compound; space group; method; conduction-band effective mass [m_e]
Ba2Sr2Bi2S; I4/mmm; r2SCAN+rVV10; 0.29
MgCd2ZnTe4; Pmm2; GGA-PBEsol; 0.09